First-principles data

Crystal; Symmetry; System; Method; Result
tetragonal Fe2CuPt intermetallic; P4/mmm; -; PBEsol+DMFT; "largest screened d-shell local moment in the paramagnetic phase 2.527 Bohr magnetons; largest instantaneous d-shell magnetic moment 2.757 Bohr magnetons"
Na3IrO4; Cmmm; at 300 K; r2SCAN meta-GGA; "median phonon mean free path for heat conduction 21 nm; median phonon group velocity (heat-carrying modes) 3.0 km s⁻¹; median relaxation time of heat-carrying phonons 6.6 ps"